With r2SCAN+rVV10, we obtain for Ni2Cu2Zn3Ge [Pmmn] a unit cell volume of 192.5 Å³, a number of atoms in the cell of 16 and a volume per atom of 12.03 Å³.
Calculations on fluorite-type PtGa2 [Fm-3m] with r2SCAN yield a unit cell volume (Z = 4) of 209.0 Å³.
With PBE, we obtain for InAlO3 [Pm-3m] a unit cell volume (Z = 1) of 51.34 Å³.
Calculations on Ge5Sn [P3m1] with PET-OMat-S (machine-learned potential) yield a unit cell volume (Z = 1) of 156.3 Å³.
Calculations on ScInGa2Al3N7 [Cm] with PBEsol yield a unit cell volume (Z = 2) of 332.2 Å³.
With PBEsol, we obtain for MnNi4Ge [C2/m] a unit cell volume (12 atoms) of 132.4 Å³.
With PET-OMAD-S+D3(BJ) (machine-learned potential), we obtain for YSc2InN4 [P4mm] a unit cell volume of 96.51 Å³, a number of atoms in the cell of 8 and a volume per atom of 12.06 Å³.
Calculations on PtSe2I6 [P-1] with rVV10 yield a unit cell volume of 328.8 Å³, a number of formula units Z of 1 and a volume per atom of 36.53 Å³.